SevenNet-l3i5 (machine-learned potential) predicts that RuMnLaSi2 (I-4m2) has a cell volume (10 atoms) of 176.2 Å³ and a volume per atom of 17.62 Å³.
r²SCAN predicts that PbNb7Zr2 (R-3m) has a cell volume (hexagonal axes) of 585.3 Å³ and a number of atoms in the cell of 30.
r²SCAN gives Sr3Sc2O6 (I4/mmm) a cell volume of 330.2 Å³, a number of formula units Z of 2 and a volume per atom of 15.01 Å³.
rev-vdW-DF2 predicts that Ge2As2Te5 (P-3m1) has a cell volume (Z = 1) of 248.7 Å³.
r²SCAN predicts that AuNi8Zr3 (P3m1) has a cell volume of 161.0 Å³ and a number of atoms in the cell of 12.
BLYP gives InBa2SbSe5 (Cmc21) a cell volume of 1203 Å³ and a number of atoms in the cell of 36.
WC gives SnGe2N4 (R3m) a cell volume (hexagonal axes, Z = 6) of 480.5 Å³.
GGA-PBEsol predicts that ordered CaS0.25Se0.75 (P4/mmm) has a cell volume of 196.4 Å³, a number of atoms in the cell of 8 and a volume per atom of 24.55 Å³.
HSE predicts that InAgRh2 (P4/mmm) has a cell volume of 64.05 Å³ and a number of atoms in the cell of 4.
r²SCAN predicts that AgLi2AsS4 (I-42m) has a cell volume (Z = 2) of 333.3 Å³ and a volume per atom of 20.83 Å³.
TM gives Al2Ga2NSb3 (C2) (remark: doubtful: the cell isn't fully relaxed) a cell volume (Z = 2) of 362.7 Å³.
r²SCAN predicts that Cs2N3Cl (I4/mmm) has a cell volume of 331.1 Å³ and a number of atoms in the cell of 12.
mBEEF predicts that TiSi3C4 (P-4m2) has a cell volume (8 atoms) of 87.44 Å³.
r²SCAN predicts that Nb4CrBa2O9 (Pmmm) has a cell volume of 207.2 Å³ and a number of atoms in the cell of 16.
r²SCAN gives Pt2YGe (P63/mmc) a cell volume (8 atoms) of 148.9 Å³.
GGA-PBE predicts that PbPS3 (P21/c) has a cell volume of 491.0 Å³, a number of atoms in the cell of 20 and a volume per atom of 24.55 Å³.